r2SCAN meta-GGA predicts that the Cd 3d photoelectron line of stannite Cu₂CdSnSe₄ in I4̄2m (reference: cadmium, in space group 194) has a binding energy below the Fermi energy of 405.05 eV, a shift in binding energy of -0.15 eV, a ΔBE (initial-state contribution) of -0.77 eV and a final-state contribution to the core-level shift of 0.62 eV.
HSE06 hybrid DFT gives the Ba 3d5/2 photoelectron line of BaZn₂ in C2/c a binding energy below the Fermi energy of 775.71 eV.
HSE06 hybrid DFT predicts that the Zr 3d5/2 photoelectron line of Zr₂Al₄C₅ in R3̄m has a binding energy below the Fermi energy of 178.28 eV.
HSE06 hybrid DFT gives the Al 2p3/2 photoelectron line of Rh₂Al₅ in P6₃/mmc a binding energy below the Fermi energy of 73.07 eV.
r2SCAN meta-GGA gives the Al 2p photoelectron line of WAl₁₂ in Im3̄ (reference: aluminium, in space group 225) a binding energy below the Fermi energy of 72.20 eV, a shift in binding energy of -0.50 eV, a ΔBE (initial-state contribution) of -0.55 eV and a final-state contribution to the core-level shift of 0.05 eV.
r2SCAN meta-GGA predicts that the Ir 4f photoelectron line of D019 WIr₃ in P6₃/mmc (reference: iridium, in space group 225) has a binding energy below the Fermi energy of 60.91 eV, a shift in binding energy of 0.11 eV, a ΔBE (initial-state contribution) of 0.07 eV and a final-state contribution to the core-level shift of 0.03 eV.
r2SCAN meta-GGA predicts that the Al 2p core level of Ta2AlC MAX phase in P63/mmc (reference: aluminium, in space group 225) has a binding energy below the Fermi energy of 72.39 eV, a shift in binding energy of -0.31 eV, a ΔBE (initial-state contribution) of -0.61 eV and a final-state contribution to the core-level shift of 0.30 eV.
HSE06 hybrid DFT gives the Pt 4f7/2 photoelectron line of orthorhombic PtSi a binding energy below the Fermi energy of 71.94 eV.